Calculated properties

YbPtAl (Pnma, #62) / DFT-r2SCAN / Al 3p orbital occupancy per atom 2.0 / occupied Al 3p band center relative to the Fermi level -3.24 eV
Sc2FeRuIn2 (Amm2), +2.4% uniaxial strain along [100] / r2SCAN+rVV10 / strain energy per atom 5.302 meV atom⁻¹ / axial stress under uniaxial loading (tensile positive) 4.051 GPa
Cu5InGe (P4/mmm, #123) / DFT-r2SCAN / lightness in the CIE L*a*b* color space 82 / redness (a*) 7 / yellowness (b*) 9 / metric chroma C*_ab 12
Ti2Sn3O10 (Cmm2), electrons / HSE06 + SOC / maximum S²σ/τ at 300 K 3.0 ×10¹⁰ W/(m K² s) / maximum S²σ/τ at 600 K 5.9 ×10¹⁰ W/(m K² s) / maximum S²σ/τ at 900 K 8.9 ×10¹⁰ W/(m K² s)